Computed values

At the PBEsol level, Cs$_2$KI$_3$ [P$\bar{3}$m1] shows a cell volume V (Z = 1) of 307.2 Å³.